Compound & Space group & Functional & Result \\
\hline
K2SrSnTe4 & I-42m & r²SCAN & cell volume 594.7 Å³; number of formula units Z 2; volume per atom 37.17 Å³ \\
CaAuAs & P63mc & LDA & cell volume 125.3 Å³; number of atoms in the cell 6; volume per atom 20.88 Å³ \\
TiZnLi2H8 & P-1 & PBEsol & cell volume 196.4 Å³; number of atoms in the cell 24 \\
Pt5CuAl4 & P4/mmm & r²SCAN & cell volume (Z = 1) 141.8 Å³; volume per atom 14.18 Å³ \\
MgZn4SeTe4 & Imm2 & PBE & cell volume 584.2 Å³; number of formula units Z 2 \\
HgCdGeSiP4 & I-4 & HSE06 & cell volume 348.1 Å³; number of atoms in the cell 16 \\
KSbBr4 & P2/c & r2SCAN+rVV10 & cell volume (Z = 2) 409.2 Å³; volume per atom 34.10 Å³ \\
GaIn3P4 & P-43m & PET-OMAD-S (machine-learned potential) & cell volume (8 atoms) 192.2 Å³ \\
Bi2Pb3Se6 & R-3m & GFN1-xTB (tight binding) & cell volume (hexagonal axes) 855.6 Å³; number of formula units Z 3 \\
In3P2As & I-4m2 & LDA & cell volume 305.1 Å³; number of atoms in the cell 12 \\
PtNbS2Se2 & C2/m & r2SCAN+rVV10 & cell volume (Z = 2) 258.7 Å³ \\
Cu2Si & Fm-3m & revTPSS & cell volume 161.7 Å³; number of formula units Z 4 \\
Cr2SbTe & P-6m2 & r2SCAN+rVV10 & cell volume (4 atoms) 88.19 Å³ \\
In2STe2 & Cc & PBEsol & cell volume 650.8 Å³; number of formula units Z 4; volume per atom 32.54 Å³ \\
Ti17AlO36 & I-4m2 & r2SCAN+U & cell volume 1229 Å³; number of formula units Z 2 \\
RbHg(NO3)Cl2 & P63/mmc & r2SCAN+rVV10 & cell volume (Z = 2) 313.3 Å³; volume per atom 19.58 Å³ \\